Calculated properties

* La3NiAl3Sn2 (P-62m): DFT-r2SCAN principal EFG component Vzz at the Sn site -20.9 ×10²¹ V/m², Sn-site field-gradient asymmetry parameter 0.00
* LiCrAsO (Pmma): DFT-r2SCAN principal EFG component Vzz at the O site -6.20 ×10²¹ V/m², O-site field-gradient asymmetry parameter 0.57, O quadrupolar coupling constant CQ (absolute value) 3.84 MHz, highest-frequency O NQR line 1.09 MHz
* SrCa2YbSb2O (I4mm): r2SCAN+rVV10 principal EFG component Vzz at the Sr site 1.89 ×10²¹ V/m², Sr-site field-gradient asymmetry parameter 0.00, Sr quadrupolar coupling constant CQ (absolute value) 14.0 MHz, highest-frequency Sr NQR line 2.33 MHz, principal EFG component Vzz at the Ca site -4.16 ×10²¹ V/m², Ca-site field-gradient asymmetry parameter 0.19
* TaCoNiPt (Pmmm): DFT-r2SCAN principal EFG component Vzz at the Ta site 4.30 ×10²¹ V/m², Ta quadrupolar coupling constant CQ (absolute value) 330 MHz, highest-frequency Ta NQR line 70.2 MHz, principal EFG component Vzz at the Co site 2.46 ×10²¹ V/m², Co-site field-gradient asymmetry parameter 0.15
* K2PaNpO6 (Fm-3m): DFT-r2SCAN principal EFG component Vzz at the K site 0.074 ×10²¹ V/m², K-site field-gradient asymmetry parameter 0.00, K quadrupolar coupling constant CQ (absolute value) 0.108 MHz, highest-frequency K NQR line 0.054 MHz, principal EFG component Vzz at the O site 1.31 ×10²¹ V/m², O-site field-gradient asymmetry parameter 0.54
* RbKVSeS2 (C2/m): r2SCAN+rVV10 principal EFG component Vzz at the Rb site 2.04 ×10²¹ V/m², Rb-site field-gradient asymmetry parameter 0.09, Rb quadrupolar coupling constant CQ (absolute value) 6.59 MHz, highest-frequency Rb NQR line 3.30 MHz, principal EFG component Vzz at the K site -1.02 ×10²¹ V/m², K-site field-gradient asymmetry parameter 0.21
* Sr3CrN4 (Pmn2_1): DFT-r2SCAN principal EFG component Vzz at the Cr site 3.04 ×10²¹ V/m², Cr-site field-gradient asymmetry parameter 0.58, Cr quadrupolar coupling constant CQ (absolute value) 11.0 MHz, highest-frequency Cr NQR line 5.80 MHz
* Ni3RhB2 (C2/m): DFT-r2SCAN principal EFG component Vzz at the Rh site -1.19 ×10²¹ V/m², Rh-site field-gradient asymmetry parameter 0.00
* HfSn2 (Cmcm): DFT-r2SCAN principal EFG component Vzz at the Hf site -2.03 ×10²¹ V/m², Hf-site field-gradient asymmetry parameter 0.52, Hf quadrupolar coupling constant CQ (absolute value) 165 MHz, highest-frequency Hf NQR line 34.4 MHz
* BaGeSi (Pmmm): DFT-r2SCAN principal EFG component Vzz at the Ge site -5.71 ×10²¹ V/m², Ge-site field-gradient asymmetry parameter 0.43, Ge quadrupolar coupling constant CQ (absolute value) 27.1 MHz, highest-frequency Ge NQR line 4.44 MHz, principal EFG component Vzz at the Si site 1.53 ×10²¹ V/m², Si-site field-gradient asymmetry parameter 0.17
* FeAsP (Pmn2_1): DFT-r2SCAN principal EFG component Vzz at the P site -8.49 ×10²¹ V/m², P-site field-gradient asymmetry parameter 0.35
* NiAuF6 (C2/c): r2SCAN+U principal EFG component Vzz at the Ni site 2.55 ×10²¹ V/m², Ni-site field-gradient asymmetry parameter 0.68, Ni quadrupolar coupling constant CQ (absolute value) 9.98 MHz, highest-frequency Ni NQR line 5.36 MHz
* Ba2Cd2As2O (P6_3/mmc): r2SCAN+rVV10 principal EFG component Vzz at the Cd site 4.04 ×10²¹ V/m², Cd-site field-gradient asymmetry parameter 0.00, principal EFG component Vzz at the As site -11.5 ×10²¹ V/m², As-site field-gradient asymmetry parameter 0.00, As quadrupolar coupling constant CQ (absolute value) 86.4 MHz, highest-frequency As NQR line 43.2 MHz
* Pt5Ag2Zn (I4/mmm): DFT-r2SCAN principal EFG component Vzz at the Ag site -2.58 ×10²¹ V/m², Ag-site field-gradient asymmetry parameter 0.00, principal EFG component Vzz at the Zn site -1.19 ×10²¹ V/m², Zn-site field-gradient asymmetry parameter 0.00, Zn quadrupolar coupling constant CQ (absolute value) 3.50 MHz, highest-frequency Zn NQR line 1.05 MHz
* Y4GaCSb (Cmcm): DFT-r2SCAN principal EFG component Vzz at the Sb site -9.95 ×10²¹ V/m², Sb-site field-gradient asymmetry parameter 0.09, Sb quadrupolar coupling constant CQ (absolute value) 131 MHz, highest-frequency Sb NQR line 39.1 MHz
* Ta2FeGa3 (P6_3/mmc): DFT-r2SCAN principal EFG component Vzz at the Ga site -6.10 ×10²¹ V/m², Ga-site field-gradient asymmetry parameter 0.39, Ga quadrupolar coupling constant CQ (absolute value) 25.2 MHz, highest-frequency Ga NQR line 12.9 MHz